| Crystal | Space group | Case | Theory | Remark | Result |
|---|---|---|---|---|---|
| PtAlPb | F-43m | - | PET-OMAD-S (machine-learned potential) | - | lowest optical phonon at the zone centre (negative if imaginary) 134.0 cm⁻¹ |
| La2AuS4 | P21/c | - | r²SCAN + SOC | - | valence spin splitting 0.00 meV; valence spin splitting coefficient α 0.00 eV Å; conduction spin splitting 0.00 meV; conduction spin splitting coefficient α 0.00 eV Å |
| ZnPtF6 | R-3 | holes | r²SCAN + SOC | The holes are so heavy that they may hop rather than move in bands, which the calculation assumes | Seebeck coefficient at 600 K (doping 1e+18 per cm³) 859 μV/K; Seebeck coefficient at 600 K (doping 1e+19 per cm³) 660 μV/K; Seebeck coefficient at 600 K (doping 1e+20 per cm³) 462 μV/K; Seebeck coefficient at 600 K (doping 1e+21 per cm³) 260 μV/K |
| B3N2As | I-4m2 | at p = 7.5 GPa | DFT (r2SCAN) | - | lowest optical phonon at the zone centre (negative if imaginary) 275.1 cm⁻¹; mean lattice thermal conductivity at 300 K 137.5 W/(m K); lattice thermal conductivity across the c axis at 300 K 163.9 W/(m K); mean lattice thermal conductivity at 300 K with a single isotope of each element 143.7 W/(m K) |
| AlAs(110) (F-43m)/AlInAs2(100) (P-4m2) [zincblende (110)], coincidence cell 2 | - | - | r²SCAN+rVV10 with dielectric-dependent hybrid r²SCAN band edges | not checked against measurements | valence offset (film less substrate) -0.54 eV; conduction offset (film less substrate) 0.11 eV |
| Rb3Mo2Cl9 | P63/mmc | - | r²SCAN+U+rVV10 and HSE06 | - | strongest infrared line 329 cm-1; strongest infrared line's intensity 546 km/mol; total infrared intensity 1320 km/mol; highest polar longitudinal frequency 348 cm-1 |
| Cs2SiTeSe2 | C2/m | - | r²SCAN+rVV10 | - | energy above hull 0.0 meV/atom; cohesive energy 3.45 eV/atom; density 4.16 g/cm³; formation energy with spin-orbit coupling -1.072 eV/atom |
| a-ZrO2 covered by Pd3Co | - | - | DFT (r2SCAN) | a learned potential made the glass; this method failed a lab check: effective work function on HfO₂ | effective work function 4.804 eV |